Calculated properties

r2SCAN+U run on MnSiF6 (R-3, #148), (10-14) surface, terminated by F over F and MnSiF2, from the bulk band edges finished: surface EA = 2.8 eV
DFT-HSE06 run on MgSnSb2 (I-42d, #122), (110) surface, terminated by MgSnSb2 over MgSnSb2, from the bulk band edges finished: surface EA = 4.0 eV